Crystal & Space group & Theory & Result \\
\hline
Cd2ZnSe2Te & I-4m2 & PBEsol & unit cell volume 334.9 Å³; number of atoms in the cell 12; volume per atom 27.91 Å³ \\
Ni2InBi3 & Amm2 & PBEsol & unit cell volume (Z = 2) 268.9 Å³ \\
magnesium metaniobate & #60 & MACE-MPA-0 (machine-learned potential) & volume of the conventional unit cell 430.8 Å³; number of formula units Z 4 \\
ordered In0.9375Al0.0625Sb & #8 & r2SCAN+rVV10 & unit-cell volume 2196 Å³; number of atoms in the cell 64 \\